First-principles data

CaSe2 (C2/c) was studied in DFT-r2SCAN, where its ΔHf equals -1.45 eV/atom.
Sb vacancy in K2ZnSb(SH)S3 (P-1) (in equilibrium with the phases into which the crystal would decompose) was studied in r2SCAN with HSE06 band edges (remark: further charges may be stable), where its ΔEf(q = +3) with the Fermi energy at the VBM equals 0.16 eV, its ΔEf(q = +2) with the Fermi energy at the VBM equals -0.33 eV, its ΔEf(q = +1) with the Fermi energy at the VBM equals -0.28 eV, its ΔEf(q = 0) with the Fermi energy at the VBM equals 2.18 eV, its ΔEf(q = -1) with the Fermi energy at the VBM equals 3.82 eV and its ΔEf(q = -2) with the Fermi energy at the VBM equals 5.98 eV.
Within DFT-PBEsol, Mo2RhNi (Pmmn) is found to have a ΔHf of -0.13 eV/atom.
ZnAl2Te3Se (P1) was studied in r2SCAN and r2SCAN+rVV10 (remark: signs depend on the cell's orientation), where its r41 (ionic) equals -0.26 pm/V, its r52 (ionic) equals -0.25 pm/V, its r63 (ionic) equals -0.12 pm/V, its r51 (ionic) equals 0.21 pm/V, its r23 (ionic) equals -0.06 pm/V and its r43 (ionic) equals -0.18 pm/V.
Within DFT-r2SCAN, La2RhCuGe4 (Amm2) is found to have an incompressibility of 97 GPa.
Within DFT-HSE06, CeS2Br2 (C2/m) is found to have a calculated direct gap Eg^dir of 1.73 eV and a calculated band gap in the presence of spin-orbit coupling of 1.62 eV.
LaFe2AsN (100) (Cmcm) (LaFe2AsN-terminated, with LaFe2AsN beneath) was studied in DFT-r2SCAN, where its direction-averaged surface stress (tensile positive) equals 0.3 N/m.
Cu3Pt3Te8 (R-3m) was studied in r2SCAN+rVV10, where its CIELAB lightness L* equals 76, its color coordinate a* equals -3, its CIELAB b* equals 2 and its CIELAB chroma equals 4.
Within r2SCAN+rVV10, BaHfSe3 (P63/mmc) is found to have an absorption cross section per unit volume of a small sphere in water from 400 to 700 nm of 6.6 μm²/μm³ and an absorption cross section per unit volume of a small sphere in water from 700 to 1350 nm of 4.8 μm²/μm³.
Within r2SCAN with spin–orbit coupling, electrons in Lu3NbO7 (P-1) is found to have a thermoelectric power at 900 K and a carrier density of 1e+18 cm⁻³ of -772 μV/K, a thermoelectric power at 900 K and a carrier density of 1e+19 cm⁻³ of -573 μV/K, a thermoelectric power at 900 K and a carrier density of 1e+20 cm⁻³ of -376 μV/K and a thermoelectric power at 900 K and a carrier density of 1e+21 cm⁻³ of -183 μV/K.
Bi5Se5S2 (C2/m) was studied in r2SCAN+rVV10, where its Im ε_inter at ħω = 0.5 eV equals 17, its Im ε_inter at ħω = 0.75 eV equals 14, its Im ε_inter at ħω = 1 eV equals 6.4, its Im ε_inter at ħω = 1.25 eV equals 2.8, its Im ε_inter at ħω = 1.5 eV equals 3.2 and its Im ε_inter at ħω = 2 eV equals 14.
Within r2SCAN+rVV10 with HSE06 band edges, cubic MgAl2O4(100) on t-ZrO2(001) is found to have an Ev(film) - Ev(substrate) of -0.943 eV and an Ec(film) - Ec(substrate) of 0.635 eV.
Within DFT-HSE06, CdInGaGeN4 (I-4) is found to have a calculated band gap Eg of 1.79 eV.
Gd2YTaO7 (Cmcm) was studied in DFT-r2SCAN, where its distance between the nearest tantalum and oxygen atoms equals 1.97 Å, its distance between the nearest gadolinium and oxygen atoms equals 2.23 Å and its distance between the nearest yttrium and oxygen atoms equals 2.31 Å.
Within r2SCAN+D3(BJ), LaBiO2Se (P21/m) (+1.5% uniaxial strain along [001]) is found to have an ε∞ (isotropic average) of 6.519 and a long-wavelength refractive index n∞ averaged over polarisation directions of 2.553.
Within DFT-r2SCAN, SrCoGe (100) (I41md) is found to have an E_surf of 0.96 J/m^2.
CrB-type LuGa was studied in DFT-r2SCAN, where its Im ε_inter at ħω = 3 eV equals 8.2 and its Im ε_inter at ħω = 5 eV equals 11.
Within r2SCAN+rVV10, ScNbF7 (Imma) is found to have an average volume per atom of 16.1 Å³ per atom.
HfCoIrGa (F-43m) was studied in DFT-r2SCAN, where its plasma frequency ωp equals 3.43 eV, its vF,rms equals 4.91 ×10⁵ m/s and its bulk resistivity × electron mean free path equals 21.8 ×10⁻¹⁶ Ω m².
Within DFT-HSE06, MgLa2HfO6 (P21/c) is found to have a lattice constant a of 5.645 Å, a unit cell dimension b of 5.769 Å and a lattice constant c of 9.820 Å.
SbB3O6 (C2) was studied in r2SCANh, where its high-frequency dielectric constant equals 3.16, its lowest optical phonon frequency ω_opt(Γ) equals 134 cm^-1 and its max. Gamma-point phonon frequency (incl. LO/TO splitting) equals 1550 cm^-1.
Ba2ScTeO6 (Fm-3m) was studied in DFT-r2SCAN, where its average QTAIM atomic volume of Ba equals 22.1 Å³, its average QTAIM atomic volume of Sc equals 8.3 Å³, its average QTAIM atomic volume of Te equals 10.8 Å³ and its average QTAIM atomic volume of O equals 13.5 Å³.
Within DFT-PBEsol, AuO (P42/mmc) is found to have a lowest Γ-point phonon frequency excluding acoustic modes (imaginary reported as negative) of 104.1 cm^-1.
Cs2UI6 (Fm-3m) was studied in r2SCAN+U, where its distance between the nearest uranium and iodine atoms equals 3.02 Å and its distance between the nearest cesium and iodine atoms equals 4.27 Å.